DFT results

Crystal, Space group, Functional, Result
CrKF3, "Pm-3m, No. 221", PBEsol, volume of the unit cell 70.10 Å³; number of formula units Z 1
Lu2MgC2, "P-3m1, No. 164", PET-OMAD-S (machine-learned potential), unit cell volume (Z = 1) 73.50 Å³
Sc4Ba3O9, "R-3, No. 148", r²SCAN, conventional cell volume (hexagonal axes) 691.3 Å³; number of atoms in the cell 48
Ru2CuAg3, "Amm2, No. 38", PBEsol, unit cell volume (Z = 2) 177.3 Å³
Ga2PdZr2, "P4/mbm, No. 127", r²SCAN, unit cell volume 179.9 Å³; number of formula units Z 2; volume per atom 17.99 Å³
Sc2Ir5SiB2, P4/mbm, r²SCAN, cell volume V (Z = 2) 262.4 Å³
Ni2Pt2MoTi, "C2/m, No. 12", PBE, conventional cell volume 168.8 Å³; number of atoms in the cell 12
Ag2SeS3Ta2O14, "Pm, No. 6", rev-vdW-DF2, unit cell volume 305.0 Å³; number of atoms in the cell 22
YBO3, "R-3c, No. 167", rSCAN, unit-cell volume (hexagonal axes) 354.5 Å³; number of formula units Z 6
Na4ZnMgSi2Se8, "Amm2, No. 38", MACE-MPA-0 (machine-learned potential), unit-cell volume 887.4 Å³; number of formula units Z 2; volume per atom 27.73 Å³
Ga2S5, "C2/m, No. 12", LDA, unit-cell volume 278.0 Å³; number of formula units Z 2
tetragonal WSi2, I4/mmm, MACE-MPA-0 (machine-learned potential), volume of the conventional unit cell 81.08 Å³; number of formula units Z 2